Calculations on interstitial Sc (Sc(i)) in ScSb3Te6 in R-3m, #166 (in the growth environment that most promotes this defect) with r²SCAN+rVV10 with HSE06 band edges (remark: further charges may be stable) yield a defect formation energy at the valence band maximum (q = +3) of 0.16 eV and a defect formation energy at the valence band maximum (q = +2) of 1.03 eV.

With r²SCAN with HSE06 band edges, we obtain for a F-on-O substitution (F(O)) in Sn5W8O22 in P63/m, #176 (2a site, fractional coordinates 0, 0, 0.25, growth limit where the defect forms most readily) (remark: further charges may be stable) a defect formation energy at the valence band maximum (q = +1) of -1.37 eV.

With r²SCAN+rVV10 with HSE06 band edges, we obtain for a N-on-O substitution (N(O)) in C2H5NaO6P2Zn in P21/c, #14 (4e (0.38, 0.54, 0.08), μi from equilibrium with the host's decomposition phases) a defect formation energy at the valence band maximum (q = +1) of 1.74 eV, a defect formation energy at the valence band maximum (q = 0) of 2.18 eV and a defect formation energy at the valence band maximum (q = -1) of 5.38 eV.

Calculations on interstitial Te in tetradymite-type Sb2Te2Se in R-3m (in the growth that favours it most) with r²SCAN+rVV10 with HSE06 band edges yield a defect formation energy at the valence band maximum (q = -2) of 3.05 eV.